tetragonal BaCaSi (P4/nmm, #129), at T = 300 K; r2SCAN; lattice thermal conductivity within one 100 nm grain (a): 2.3 W/(m K); lattice thermal conductivity within one 100 nm grain (b): 2.3 W/(m K); lattice thermal conductivity within one 100 nm grain (c): 1.0 W/(m K)